DFT results

r²SCAN+U run on ScMoO4 in #60 finished: isochoric specific heat capacity (298 K) = 0.551 J g⁻¹ K⁻¹
r²SCAN+rVV10 shifted to the HSE06 gap run on C6H18Cl3InO3S3 in #2 finished: static refractive index n(0) = 1.67, high-frequency dielectric constant = 2.79, refractive index at 589 nm = 1.69, long-wavelength birefringence = 0.061, birefringence value (Δn) at λ = 589 nm = 0.064, Abbe number = 46
r²SCAN+rVV10 run on TlSrBiTeO6 in #216 finished: net spin moment = 0.00 μB per atom
DFT-LDA run on Ga3NP2 in #186, on the lattice of Al3NP2 finished: computed band-gap energy = 0.00 eV
r²SCAN and HSE06 run on Sr2MnMoN4 in #59 finished: high-frequency dielectric constant = 6.13, ionic dielectric constant = 10.3, RI = 2.48, double refraction = 0.245, normal-incidence reflectivity from ε∞ = 0.180, electronic polarizability = 19.1 Å³ per formula unit
HSE06+SOC run on BaMgBiF in #129 finished: intrinsic Seebeck coefficient along the a axis at 600 K = 9 μV K⁻¹, intrinsic Seebeck coefficient along the a axis at 900 K = -11 μV K⁻¹, undoped c-axis Seebeck coefficient at 600 K = -906 μV K⁻¹, undoped c-axis Seebeck coefficient at 900 K = -688 μV K⁻¹
r2SCAN meta-GGA run on LaCu6Ge2 in #123 finished: N(EF) = 0.35 per eV per atom
rVV10 run on Ga2Te2BrI in Cm, on the lattice of Al2Te2BrI finished: softest optical mode frequency at q = 0 (negative if unstable) = 32.17 cm⁻¹
r²SCAN and r²SCAN+rVV10 run on Ag2GeTe2S in #36 finished: high-frequency dielectric constant = 12.0, ionic dielectric constant = 3.42, RI = 3.46, double refraction = 0.268, normal-incidence reflectivity from ε∞ = 0.304, electronic polarizability = 30.8 Å³ per formula unit
r2SCAN meta-GGA run on LaSc in #63 finished: first-neighbor distance r(Sc–Sc) = 3.19 Å, first-neighbor distance r(La–La) = 3.48 Å
r²SCAN+rVV10 run on La12Ni6Hg in #204 finished: calculated density = 7.16 g cm⁻³, energy relative to competing phases = -16 meV/atom, cohesive energy of the solid = 4.53 eV atom⁻¹, density of states at the Fermi level = 0.91 per eV per atom
r2SCAN meta-GGA run on YIrGa5 in #123 finished: ρλ figure of merit along the worst transport axis = 22.7 ×10⁻¹⁶ Ω m²
r²SCAN with HSE06 band edges run on monoclinic lanthanum tantalate in #14, substitutional Dy on the La site, in the growth that favours it most (remark: further charges may be stable) finished: E_f(q = 0, EF = E_VBM) = 0.48 eV
r²SCAN+rVV10 run on (10-2)-oriented monoclinic MnSb2S4 surface in #12, Sb termination above S, S, S and S, from the bulk band edges finished: surface ionization potential (IP) = 4.55 eV
r²SCAN+rVV10 run on KIn3Cl4 in #13 finished: E_above_hull = 57 meV/atom, cohesive energy of the solid = 3.06 eV atom⁻¹, calculated density = 3.72 g cm⁻³
r2SCAN meta-GGA run on La4NiIn12 in Im-3m finished: shear modulus = 38.8 GPa, elastic modulus (E) = 96.0 GPa, Poisson's ratio (μ) = 0.24, calculated density = 7.59 g cm⁻³, inverse volume compressibility = 61.1 GPa, elastic anisotropy (universal index) = 0.02
HSEsol run on (010)-oriented Au4CuGa2 surface in #55, 12.0 Å film finished: work function = 4.78 eV
r²SCAN and r²SCAN+rVV10 run on bismuth sulfide (Bi2S3) in #167 finished: low-frequency dielectric constant = 78.7; vs experiment: Bi2S3 (Pnma): static permittivity 100 (single crystal)
r2SCAN meta-GGA run on Pd2ZnAl2 in #127 finished: average QTAIM atomic volume of Pd = 23.2 Å³, average QTAIM atomic volume of Zn = 14.7 Å³, average QTAIM atomic volume of Al = 7.1 Å³
r²SCAN+SOC run on cubic rubidium hexafluorotitanate, electrons as charge carriers (remark: The electrons are so heavy that they may hop rather than move in bands, which the calculation assumes) finished: thermopower S with 1e+18 carriers/cm³ at 600 K = -893 μV K⁻¹, thermopower S with 1e+19 carriers/cm³ at 600 K = -695 μV K⁻¹, thermopower S with 1e+20 carriers/cm³ at 600 K = -496 μV K⁻¹, thermopower S with 1e+21 carriers/cm³ at 600 K = -296 μV K⁻¹
r2SCAN meta-GGA run on CaB12C2 in #74 finished: density of states effective mass for electrons = 0.53 mₑ, Nc at room temperature = 9.8e+18 cm^-3, energy separation to the next conduction band = 1.70 eV, valence-band hole effective mass = 1.2 mₑ, density-of-states mass md* for holes = 2.3 mₑ, effective DOS Nv (T = 300 K) = 8.8e+19 cm^-3
r2SCAN meta-GGA run on YPdGa2 in #63 finished: ρ(300 K) = 23.0 uOhm cm
r²SCAN+rVV10 run on CsOsCl6 in R-3m finished: cesium 5p occupation number per atom = 6.0, VBM-referenced center of mass of the occupied Cs 5p partial DOS = -6.28 eV, osmium 5d occupation number per atom = 5.7, VBM-referenced center of mass of the occupied Os 5d partial DOS = -3.60 eV, chlorine 3p occupation number per atom = 5.4, VBM-referenced center of mass of the occupied Cl 3p partial DOS = -1.95 eV
HSE06 hybrid DFT run on MgAl2Te2Se2 in #5 finished: computed smallest direct band-gap energy Eg,dir = 2.79 eV, computed Eg^SOC = 2.64 eV, computed direct band gap with SOC = 2.64 eV